Calculated properties

Boltzmann equation in PET-MAD, on a structure that the potential relaxed and DFT didn't predicts that AlRhSe₃ (space group Pnma) (temperature: 300) has a MLIP-BTE fraction of phonon thermal conductivity arising from intermode tunneling at 300 K of 1.00 %, a relative weight of the four-phonon channel in the scattering of phonons that carry heat, from MLIP-based Boltzmann transport at 300 K of 5.0 %, a phonon MFP at 50% of cumulative κL at 300 K from the Boltzmann transport equation with an MLIP of 66.7 nm, a lattice contribution to the a-axis thermal conductivity at 300 K (MLFF + BTE) of 4.80 W/(m·K), a b-axis lattice thermal conductivity at 300 K (machine-learned interatomic potential, phonon BTE) of 22.65 W/(m·K) and a κL along c at 300 K (MLIP-BTE) of 4.98 W/(m·K).